Within PBEsol, the scandium hafnium nitride Sc2HfN [Immm] is found to have a unit-cell volume (8 atoms) of 140.3 Å³.

MnFe3(PO4)4 [Pc] was studied in r2SCAN+U, where its unit cell volume equals 550.6 Å³ and its number of formula units Z equals 2.

Within PBEsol, intermetallic SrMgCu2Zn2 [P-3m1] is found to have a unit cell volume (Z = 1) of 113.3 Å³ and a volume per atom of 18.88 Å³.

Within MACE-MPA-0 (machine-learned potential), HfRhPtZn [I-4m2] is found to have a volume of the unit cell (Z = 2) of 126.3 Å³.

Within HSE06, K2NaGaH6 [Fm-3m] is found to have a volume of the conventional unit cell (Z = 4) of 532.8 Å³.

Within r2SCAN, intermetallic YHf4Zn5 [P4/mmm] is found to have a unit cell volume (10 atoms) of 184.9 Å³.

intermetallic CaZn2 [Fd-3m] was studied in PBEsol, where its conventional cell volume equals 457.9 Å³ and its number of atoms in the cell equals 24.

the yttrium scandium indium nitride YSc2In2N5 [I4/mmm] was studied in SOGGA11, where its unit cell volume (Z = 2) equals 252.7 Å³.

Within WC, intermetallic LaHg3Al [I4mm] is found to have a unit cell volume of 237.0 Å³, a number of formula units Z of 2 and a volume per atom of 23.70 Å³.

Within r2SCAN+rVV10, the calcium cadmium antimonide Ca2CdSb2 [Cmc21] is found to have a volume of the conventional unit cell (20 atoms) of 585.6 Å³.

Within HSE06, Sb2Ti4O11 [C2/m] is found to have a conventional cell volume of 408.6 Å³, a number of formula units Z of 2 and a volume per atom of 12.02 Å³.

chalcopyrite AgInSe2 [I-42d] was studied in HSE06, where its cell volume (16 atoms) equals 452.1 Å³ and its volume per atom equals 28.26 Å³.

the cobalt rhodium selenide Co3Rh2Se8 [C2/m] was studied in r2SCAN, where its volume of the unit cell (26 atoms) equals 476.6 Å³.

the niobium gallium carbide Nb9Ga4C6 [P-31m] was studied in r2SCAN, where its volume of the conventional unit cell (19 atoms) equals 300.6 Å³.

Lu8AsPS4 [Amm2] was studied in r2SCAN, where its unit cell volume equals 594.9 Å³ and its number of atoms in the cell equals 28.

Within r2SCAN, the yttrium tungsten silicide YWSi [P4/nmm] is found to have a cell volume (6 atoms) of 116.5 Å³.

CdI2-type NiTe2 was studied in PBE+D3(BJ), where its unit cell volume equals 65.23 Å³ and its number of atoms in the cell equals 3.

Within vdW-DF2, intermetallic CaPd3Al2 [P6/mmm] is found to have a conventional cell volume (6 atoms) of 116.0 Å³.

LiLa4AgO8 [Cmmm] was studied in vdW-DF-cx, where its cell volume equals 382.8 Å³ and its number of atoms in the cell equals 28.

Within HSE06, the titanium silver boride TiAgB [Cmcm] is found to have a volume of the unit cell (Z = 4) of 151.3 Å³.

Within r2SCAN+rVV10, intermetallic Sc2MnAlBi [P2/m] is found to have a unit cell volume of 218.9 Å³ and a number of formula units Z of 2.

Within PBE, ZrSiN2O [Cc] is found to have a cell volume V of 314.2 Å³ and a number of formula units Z of 4.

intermetallic Sc5Ag [Cm] was studied in r2SCAN, where its conventional cell volume (12 atoms) equals 278.9 Å³.

Within GAM, intermetallic V3Al [Pm-3n] is found to have a unit cell volume of 111.0 Å³ and a number of atoms in the cell of 8.

ilmenite-type MnNiO3 [R-3] was studied in PBE, where its volume of the unit cell (hexagonal axes) equals 283.5 Å³, its number of atoms in the cell equals 30 and its volume per atom equals 9.449 Å³.

Within PBEsol, ordered Hf0.5Ti0.5TaSi [Fmm2] is found to have a volume of the conventional unit cell of 404.0 Å³, a number of atoms in the cell of 24 and a volume per atom of 16.83 Å³.

Within MS-PBEl, intermetallic CuCoZnGa [F-43m] is found to have a volume of the unit cell of 199.8 Å³ and a number of formula units Z of 4.

Within GFN1-xTB (tight binding), the gallium aluminum arsenide Ga2AlAs3 [I-4m2] is found to have a conventional cell volume of 278.6 Å³, a number of atoms in the cell of 12 and a volume per atom of 23.21 Å³.

CsSnBr2F [Cmcm] was studied in r2SCAN, where its cell volume V equals 698.6 Å³ and its number of formula units Z equals 4.

Within r2SCAN, β-NaVO3 [Pnma] is found to have a unit-cell volume of 274.0 Å³, a number of atoms in the cell of 20 and a volume per atom of 13.70 Å³.

CdHgZn2S4 [Aem2] was studied in PBEsol, where its unit-cell volume equals 702.7 Å³, its number of formula units Z equals 4 and its volume per atom equals 21.96 Å³.

Within r2SCAN, Na2ZrCl6 [P21/c] is found to have a unit cell volume of 461.5 Å³ and a number of atoms in the cell of 18.